Calculated properties

Task: estimate the DFT-r2SCAN result for Ti on 6H-SiC(0001).
Answer: interfacial energy per unit area (γ_int) -2.19 J m⁻²

Task: estimate the DFT-r2SCAN result for the O-terminated diamond(001)/MoIr3 interface.
Answer: interfacial energy per unit area (γ_int) 0.40 J m⁻²

Task: estimate the DFT-r2SCAN result for the gallium arsenide (001)/dimolybdenum carbide interface.
Answer: interfacial energy per unit area (γ_int) 1.79 J m⁻²

Task: estimate the DFT-r2SCAN result for the AlGaN2(0001)/Sc3Si5 interface.
Answer: interfacial energy per unit area (γ_int) -0.39 J m⁻²